DFT results

Rb3HBrCl [P21/m] / r²SCAN+rVV10 / unit cell volume (12 atoms): 408.4 Å³ / volume per atom: 34.03 Å³
Hf4AlS8 [F-43m] / r²SCAN / conventional cell volume (52 atoms): 1086 Å³